alpha-Bi2O3 in P21/c, interstitial Bi by r2SCAN with HSE06 band edges -> E(+3/+2) - E_VBM 1.92 eV, E_CBM - E(+3/+2) 1.45 eV, E(+2/+1) - E_VBM 1.97 eV, E_CBM - E(+2/+1) 1.40 eV, E(+1/-1) - E_VBM 2.33 eV, E_CBM - E(+1/-1) 1.04 eV